Simulation summary

- K4IO5 [I4]: r2SCAN net magnetization 0.00 Bohr magnetons per atom
- KNF5 [C2/m]: r²SCAN+rVV10 net magnetization 0.14 Bohr magnetons per atom
- NiFe2P2O8 [P2_1/c]: r²SCAN+U (remark: the magnetic order is undecided) net magnetization 0.15 Bohr magnetons per atom
- NiCo2S6 [Pbca]: r2SCAN (remark: the magnetic order is undecided) net magnetization 0.22 Bohr magnetons per atom
- PuInTl2Cl6 [P2_1/c]: r²SCAN+U net magnetization 0.50 Bohr magnetons per atom
- ZnFe2MnN [P4/mmm], (110)-plane biaxial strain: +1%: r²SCAN+rVV10 net magnetization 1.63 Bohr magnetons per atom
- Pt5Ni4 [I4/mmm]: r2SCAN net magnetization 0.61 Bohr magnetons per atom
- Pd2NiV [I4/mmm]: r2SCAN net magnetization 0.00 Bohr magnetons per atom
- PuAg5Br12 [C2/m]: r²SCAN+rVV10 net magnetization 0.00 Bohr magnetons per atom
- In3Ni12Cr [P4/mmm]: r2SCAN net magnetization 0.04 Bohr magnetons per atom
- Bi2ScS4Br [P21/m]: r²SCAN+rVV10 net magnetization 0.00 Bohr magnetons per atom
- Ir2Ba3O9 [R-3m]: r2SCAN net magnetization 0.00 Bohr magnetons per atom